r2SCAN predicts that CaMnCuAs2 (#119) has a unit cell volume (Z = 2) of 192.1 Å³.